Simulation summary

1. FeGe (P4/mmm): r2SCAN cell volume V (2 atoms) 25.30 Å³